Calculated properties

| Crystal | Symmetry | Theory | Result |
|---|---|---|---|
| KCr3O4 | Pmmm, #47 | r²SCAN+U | unit cell volume 102.4 Å³; number of formula units Z 1 |
| PtCuBe2 | I4/mmm, #139 | DFT (PBEsol) | unit cell volume (16 atoms) 167.5 Å³ |
| Sr4PtAs2 | I-42d, #122 | hybrid DFT (HSE06) | unit cell volume (28 atoms) 836.1 Å³ |
| HfTi2Ga2 | P4/mbm, #127 | r²SCAN+SOC | unit cell volume (Z = 2) 170.7 Å³ |